{"formula": "Pb3O4", "sg": "P4_2/mbc", "xc": "r²SCAN", "frequency-pressure slope of the highest phonon mode [cm-1/GPa]": 6.7, "Gruneisen parameter of the highest phonon mode": 0.55, "minimum mode Grüneisen parameter for frequencies at or above 50 cm-1": -2.4, "bulk modulus [GPa]": 46}
{"formula": "AgNaSn2F6", "sg": "R3", "xc": "GGA-PBEsol", "static k value": 12.2}
{"formula": "Al4P3Sb", "sg": "Amm2", "xc": "r²SCAN", "volume [A^3/atom]": 22.5}
{"formula": "H2SeO3", "sg": "P2_12_12_1", "xc": "HSE", "calculated bandgap [eV]": 6.01}
{"formula": "LiPdBi", "sg": "I4mm", "xc": "r²SCAN", "net magnetization [μB per atom]": 0.00}
{"formula": "amorphous In87Ge13 oxide", "xc": "r2SCAN+rVV10", "remark": "a learned potential made the glass", "mass density (ρ) [g/cm3]": 6.538, "modulus of elasticity in tension [GPa]": 104.303, "average coordination number of the cations": 5.444, "average bond length [Å]": 2.117, "formation energy E_f [eV/atom]": -1.782}
{"formula": "Ba2Cu2Se2S", "sg": "C2/m", "xc": "r2SCAN+rVV10 shifted to the HSE06 gap", "n(0)": 2.60, "ε_∞": 6.77, "refractive index n (λ = 589 nm)": 2.95, "long-wavelength Δn": 0.121, "birefringence Δn at 589 nm": 0.340, "direct absorption edge (α = 1 μm⁻¹) [eV]": 2.15}
{"formula": "SrCd3O4", "sg": "Cmmm", "xc": "r2SCAN0", "calculated smallest direct band-gap energy E_g,dir [eV]": 2.56, "calculated density [g/cm3]": 7.43, "formation energy ΔE_cp relative to the most competing phases [meV atom⁻¹]": 24}